hafnon (HfO4Si) by PBEsol => cell volume V 256.6 Å³, number of atoms in the cell 24, volume per atom 10.69 Å³